Calculated properties

Th₂NBr₃ (C2/m, monoclinic) / r²SCAN+rVV10 shifted to the HSE06 gap / refractive index n at 22° from [100] (λ = 589 nm): 1.98 / principal index of refraction at λ = 589 nm with vibration direction 52° from c: 2.49 / RI at 589 nm (along b): 3.23
K₂TiF₈ (C2/m, monoclinic) / r²SCAN shifted to the HSE06 gap / principal index of refraction at λ = 589 nm with vibration direction 10° from c: 1.43 / RI at 589 nm (along b): 1.43 / RI at 589 nm (almost normal to the bc plane): 1.54